{"compound": "orthorhombic barium silver gold oxide Ba4AgAuO6", "space_group": "Cmcm", "system": "potassium on the barium site, Wyckoff 8e, x = 0.35, y = 0, z = 0", "method": "HSE06", "remark": "further charges may be stable", "acceptor ionization energy (0/-) [eV]": 0.05, "acceptor level (0/-) below E_c [eV]": 3.01}
{"compound": "Ti2O3", "space_group": "C2/c", "system": "u: 7.0, double counting: following, bands: r2scan, kelvin: 600", "method": "r2SCAN+DMFT at 600 K with U = 7 eV", "relative DMFT spectral weight of the magnetic ions at the poorer gap edge (taken as 0 for no gap or a gap set by a wide band) [%]": 0.00}
{"compound": "monoclinic In2 O7 P2", "space_group": "P21/c", "system": "holes in the valence band", "method": "r2SCAN + spin-orbit coupling", "remark": "The holes are so heavy that they may hop rather than move in bands, which the calculation assumes", "maximum S²σ/τ at room temperature [×10¹⁰ W/(m K² s)]": 7.0, "maximum S²σ/τ at 600 K [×10¹⁰ W/(m K² s)]": 9.9, "maximum S²σ/τ at 900 K [×10¹⁰ W/(m K² s)]": 11}
{"compound": "monoclinic C8H8I4", "space_group": "P21/c", "system": "at the lattice parameters of C8H8Br4", "method": "HSEsol+SOC", "electron effective mass [m_0]": 1.40}